r2SCAN with HSE06 band edges gives GaN(0001) contacted by NbRh (remark: this method failed its lab check) an electron barrier of 0.75 eV and a hole barrier of 2.40 eV.
r2SCAN with HSE06 band edges predicts that Sc on AlGaAs2(001) (remark: this method failed a lab check: a barrier's change between two contacts on one III–V crystal; this method failed a lab check: a barrier's change between two nitrides or other such compounds on Si or Ge) has an electron barrier of 0.49 eV and a hole barrier of 1.25 eV.